With DFT (r2SCAN), we obtain for MgYb2F6 (Cmce) a density of 7.02 g/cm³, a cohesive energy of 5.12 eV/atom and a states at Fermi level of 0.179 per eV per atom.
Calculations on Fe–Co–B metallic glass (50 at.% Fe, 39 at.% Co and 11 at.% B) with DFT (r2SCAN) (remark: a learned potential made the glass) yield a density of 7.939 g/cm³, a mean coordination of 12.61, a mean bond length of 2.504 Å and a formation energy of 0.040 eV/atom.
Calculations on glassy Fe0.57B0.23Nb0.11Mo0.09 with DFT (r2SCAN) (remark: a learned potential made the glass) yield a density of 7.723 g/cm³ and a formation energy of 0.022 eV/atom.
With r2SCAN+rVV10, we obtain for silicon yttrium oxynitride glass (Si0.74Y0.26O0.609N0.841) (remark: a learned potential made the glass) a density of 3.53 g/cm³.
Calculations on BiSbTe2 (P3m1) with rev-vdW-DF2 yield a density of 7.09 g/cm³, an energy above competing phases of 42 meV/atom and a states at Fermi level of 0.02 per eV per atom.
Calculations on Ta0.74Zr0.21Si0.05O2.37 glass with r2SCAN+rVV10 (remark: a learned potential made the glass) yield a density of 6.87 g/cm³.
Calculations on WLiO3 (R3c) with DFT (r2SCAN) yield a density of 7.64 g/cm³, an energy above competing phases of 46 meV/atom, a cohesive energy of 5.89 eV/atom and a states at Fermi level of 0.27 per eV per atom.
With DFT (r2SCAN), we obtain for CuDy2B8O16 (P2_1/c) a density of 4.59 g/cm³.
With DFT (r2SCAN), we obtain for GaV3C2 (P6_3/mmc) a density of 6.31 g/cm³, an energy above competing phases of -4 meV/atom, a cohesive energy of 5.95 eV/atom and a states at Fermi level of 0.57 per eV per atom.
With DFT (r2SCAN), we obtain for BeHg3Se2Te2 (R3m) a density of 7.239 g/cm³, a mean distance to the nearest neighbour of 2.589 Å, a lattice constant a of 4.333 Å, a lattice constant c of 43.33 Å and a mean distance from the Be site to its 4 nearest neighbours of 2.522 Å.
With r2SCAN+rVV10, we obtain for Te0.77Ge0.12Sb0.11 glass (remark: a learned potential made the glass) a density of 5.657 g/cm³, a Young's modulus of 19.843 GPa, a mean coordination of 2.594, a mean bond length of 2.804 Å and a formation energy of 0.065 eV/atom.
With r2SCAN+rVV10, we obtain for Bi0.1Te0.9O1.95 glass (remark: a learned potential made the glass) a density of 5.874 g/cm³, a Young's modulus of 47.379 GPa, a mean coordination of the cations of 4.276, a mean bond length of 2.033 Å and a formation energy of -1.116 eV/atom.
Calculations on Mn2B3 (P63/mmc) with DFT (r2SCAN) yield a density of 5.978 g/cm³, a mean distance to the nearest neighbour of 1.939 Å, a lattice constant a of 2.713 Å, a lattice constant c of 12.40 Å and a mean distance from the Mn site to its 7 nearest neighbours of 2.080 Å.
With DFT (r2SCAN), we obtain for AuPd2Ra2 (Cmce) a density of 10.20 g/cm³, an energy above competing phases of 27 meV/atom, a cohesive energy of 3.47 eV/atom and a states at Fermi level of 0.56 per eV per atom.
With r2SCANh, we obtain for Ti15HfS32 (R-3m) a density of 3.34 g/cm³ and an energy above competing phases of 22 meV/atom.
Calculations on Ti5Mo2 (R-3m) with DFT (r2SCAN) yield a density of 6.21 g/cm³, an energy above competing phases of 48 meV/atom, a cohesive energy of 4.98 eV/atom and a states at Fermi level of 0.96 per eV per atom.
With DFT (r2SCAN), we obtain for Mg2BC (P6_3/mmc) a density of 2.57 g/cm³, an energy above competing phases of 209 meV/atom, a cohesive energy of 4.23 eV/atom and a states at Fermi level of 0.25 per eV per atom.
With DFT (r2SCAN), we obtain for Ba2Au2In (Immm) a density of 8.424 g/cm³, a mean distance to the nearest neighbour of 3.172 Å, a lattice constant a of 4.727 Å, a lattice constant b of 6.708 Å, a lattice constant c of 9.741 Å and a mean distance from Au to its 10 nearest neighbours of 3.329 Å.
Calculations on Y5Si3N9 (Cmce) with DFT (r2SCAN) yield a density of 5.06 g/cm³.
With r2SCAN+rVV10, we obtain for Sn0.5Si0.3W0.2O2.2 glass (remark: a learned potential made the glass) a density of 5.05 g/cm³.
Calculations on Bi2SnO5 (Pnma) with DFT (r2SCAN) yield a density of 8.37 g/cm³.
With r2SCAN+rVV10, we obtain for amorphous Sb26Ge20S49Se5 (remark: a learned potential made the glass) a density of 3.95 g/cm³.
Calculations on Cu2CoGeAs3 (P-1) with r2SCAN+rVV10 yield a density of 7.36 g/cm³, an energy above competing phases of 96 meV/atom, a cohesive energy of 3.86 eV/atom and a states at Fermi level of 0.17 per eV per atom.
With DFT (r2SCAN), we obtain for Y8CN3 (R-3m) a density of 4.89 g/cm³, an energy above competing phases of 51 meV/atom, a cohesive energy of 5.61 eV/atom and a states at Fermi level of 0.47 per eV per atom.
Calculations on Sn2Ti3HfC6 (P3m1) with DFT (r2SCAN) yield a density of 5.999 g/cm³, a mean distance to the nearest neighbour of 2.073 Å, a lattice constant a of 3.476 Å, a lattice constant c of 16.70 Å and a mean distance from the Sn site to its 4 nearest neighbours of 2.164 Å.
With r2SCANh, we obtain for AuMn11Se12 (C2/m) a density of 5.99 g/cm³ and an energy above competing phases of 63 meV/atom.
Calculations on amorphous Cu25Nb18.8Ni18.8Ti18.8Zr18.8 with DFT (r2SCAN) (remark: a learned potential made the glass) yield a density of 7.41 g/cm³.
With DFT (r2SCAN), we obtain for Sc6As5Te (P6_3/mmc) a density of 5.02 g/cm³, an energy above competing phases of 4 meV/atom, a cohesive energy of 4.98 eV/atom and a states at Fermi level of 0.25 per eV per atom.
With r2SCAN+rVV10, we obtain for Ga0.5In0.31W0.19O1.78 glass (remark: a learned potential made the glass) a density of 6.07 g/cm³.
Calculations on In5PtY (P4/mmm) with DFT (r2SCAN) yield a density of 8.72 g/cm³, an energy above competing phases of 25 meV/atom, a cohesive energy of 3.66 eV/atom and a states at Fermi level of 0.38 per eV per atom.
With DFT (r2SCAN), we obtain for Ta4VMo (I4/mmm) a density of 14.31 g/cm³, a mean distance to the nearest neighbour of 2.765 Å, a lattice constant a of 4.555 Å, a lattice constant c of 19.48 Å, a mean distance from Mo to its 8 nearest neighbours of 2.764 Å and a mean distance from V to its 8 nearest neighbours of 2.764 Å.
With DFT (r2SCAN), we obtain for glassy W0.61Ni0.39 (remark: a learned potential made the glass; some cells are partly ordered) a density of 16.0 g/cm³.